Computed values

Within r²SCAN, SrCa(SO4)2 (space group P-3m1) is found to have an electron effective mass of 0.72 electron masses.